Calculated properties

Calculations on FeB-type titanium monosilicide in Pnma with LAK yield a cell volume V of 119.8 Å³, a number of formula units Z of 4 and a volume per atom of 14.97 Å³. Calculations on MgAgScTe3 in Cm with r²SCAN yield a cell volume V (12 atoms) of 408.6 Å³ and a volume per atom of 34.05 Å³. With r²SCAN, we obtain for high-temperature cubic Ni3Sn a cell volume V (16 atoms) of 201.6 Å³ and a volume per atom of 12.60 Å³. Calculations on cubic MnCo2Pb in Fm-3m with r²SCAN yield a cell volume V of 224.4 Å³ and a number of atoms in the cell of 16.